Calculated properties

TaGe (space group P213), interstitial Ga | r²SCAN | single-atom gallium binding energy in the host: -2.87 eV | relaxation volume of one Ga interstitial: 16.5 Å^3 | ΔM_tot of the cell on adding one Ga atom: 0.00 μ_B